Computed values

Calculations on As1 K1 O6 Te1 [No. 149] with r2SCAN meta-GGA yield a unit cell volume of 131.8 Å³, a number of atoms in the cell of 9 and a volume per atom of 14.65 Å³.